First-principles data

| Compound | Space group | Theory | Energy offset ΔE to the next same-spin valence band [eV] |
|---|---|---|---|
| MgCoAs<sub>2</sub>O<sub>7</sub> | P2<sub>1</sub>/c, #14 | r²SCAN+U | 0.00 |
| Co<sub>3</sub>Cr<sub>4</sub>(PO<sub>4</sub>)<sub>6</sub> | P-1, #2 | r²SCAN+U | 0.01 |